Calculated properties

SbBrF2 (space group P2_1/c) was studied in r2SCAN+D4, where its volume of the conventional unit cell (16 atoms) equals 338.6 Å³.
Within DFT (PBEsol), RbCu2Te2 (space group I4/mmm) is found to have a volume of the unit cell of 258.5 Å³ and a number of atoms in the cell of 10.
CuNi5Zn2 (space group I4/mmm) was studied in DFT (LDA) (remark: doubtful), where its conventional cell volume (Z = 2) equals 169.7 Å³ and its volume per atom equals 10.61 Å³.
Within DFT (PBEsol), ScVIr5P2 (space group P4/mmm) is found to have a conventional cell volume of 128.0 Å³ and a number of formula units Z of 1.
Al4Ge (space group R-3m) was studied in vdW-DF2, where its conventional cell volume (hexagonal axes, 45 atoms) equals 1234 Å³ and its volume per atom equals 27.42 Å³.
Y4Ru4Ga (space group C2/m) was studied in hybrid DFT (HSE06), where its conventional cell volume (Z = 2) equals 383.6 Å³ and its volume per atom equals 21.31 Å³.
Ti2Pt3Ga (space group P4/mmm) was studied in hybrid DFT (HSE06), where its unit-cell volume (6 atoms) equals 92.54 Å³ and its volume per atom equals 15.42 Å³.
LuCu2Li (space group Fm-3m) was studied in PBE+D3(BJ), where its unit cell volume (16 atoms) equals 258.0 Å³.
Au2ZnSiSe4 (space group I-4) was studied in PBEsol+D3(BJ), where its unit cell volume equals 363.3 Å³, its number of formula units Z equals 2 and its volume per atom equals 22.71 Å³.
Within DFT (r2SCAN), Cd4BeO5 (space group Cmc2_1) is found to have a conventional cell volume (40 atoms) of 527.2 Å³.
MnAu8Cu2 (space group C2/m) was studied in DFT (r2SCAN), where its unit cell volume (22 atoms) equals 358.8 Å³.
Within PET-OMAD-S+D3(BJ) (machine-learned potential), CS2 (space group Pbcn) is found to have a unit-cell volume (Z = 4) of 276.8 Å³ and a volume per atom of 23.07 Å³.
CdHgSe2 (space group Cm) was studied in MACE-MPA-0+D3(BJ) (machine-learned potential), where its cell volume V equals 704.1 Å³ and its number of atoms in the cell equals 24.
Within DFT (PBE), β-Sn (space group I4_1/amd) is found to have a unit cell volume of 113.6 Å³ and a number of atoms in the cell of 4.
Within hybrid DFT (HSE06), LiLaTi2O6 (space group R3) is found to have a unit-cell volume (hexagonal axes, Z = 3) of 339.0 Å³.
Within DFT (PBEsol), YZnGa5 (space group P4/mmm) is found to have a conventional cell volume (Z = 1) of 129.2 Å³.
ZrSnS3 (space group Pnma) was studied in r2SCAN+rVV10, where its unit cell volume equals 479.6 Å³, its number of atoms in the cell equals 20 and its volume per atom equals 23.98 Å³.
K3AlSb2O6 (space group P-3m1) was studied in DFT (r2SCAN), where its volume of the conventional unit cell equals 193.7 Å³ and its number of formula units Z equals 1.
V6Cu3Ag (space group Amm2) was studied in PET-OMat-S (machine-learned potential), where its unit-cell volume equals 269.3 Å³ and its number of formula units Z equals 2.
LuScV2O8 (space group I-4) was studied in DFT (r2SCAN), where its volume of the unit cell (Z = 2) equals 260.7 Å³.
Within DFT (PBEsol), Pb2SSe (space group Pmm2) is found to have a volume of the unit cell of 108.1 Å³ and a number of atoms in the cell of 4.
Within DFT (r2SCAN), Gd6PdGa3 (space group Amm2) is found to have a unit cell volume of 514.8 Å³ and a number of atoms in the cell of 20.
Sc2In2Al3N7 (space group Cm) was studied in hybrid DFT (HSE06), where its unit cell volume equals 293.3 Å³, its number of atoms in the cell equals 28 and its volume per atom equals 10.47 Å³.
Mg2Zn5O7 (space group R3m) was studied in rigid-ion Morse (force field), where its cell volume V (hexagonal axes, 42 atoms) equals 494.9 Å³ and its volume per atom equals 11.78 Å³.
Li2Ca (space group Fd-3m) was studied in vdW-DF-cx, where its conventional cell volume equals 669.0 Å³, its number of formula units Z equals 8 and its volume per atom equals 27.88 Å³.
NaCl-type LaSe was studied in r2SCAN+rVV10, where its unit cell volume equals 225.1 Å³, its number of formula units Z equals 4 and its volume per atom equals 28.14 Å³.
Hf3Ta2TiN6 (space group P3m1) was studied in MACE-MPA-0 (machine-learned potential), where its volume of the conventional unit cell equals 131.4 Å³ and its number of formula units Z equals 1.
Within DFT (r2SCAN), Na2In (space group C2221) is found to have a unit cell volume (48 atoms) of 1405 Å³ and a volume per atom of 29.27 Å³.
Within MS-PBEl, PdPtGe (space group P4/nmm) is found to have a volume of the unit cell (6 atoms) of 93.55 Å³.
Li2BaS2 (space group I4/mmm) was studied in DFT (PBEsol), where its unit-cell volume equals 195.7 Å³, its number of atoms in the cell equals 10 and its volume per atom equals 19.57 Å³.
Within DFT (PBEsol), ZnCd3O2S2 (space group C2) is found to have a unit cell volume of 296.1 Å³, a number of formula units Z of 2 and a volume per atom of 18.51 Å³.
Within DFT (r2SCAN), LiHf3Re2 (space group P4/mmm) is found to have a cell volume V (Z = 1) of 112.0 Å³.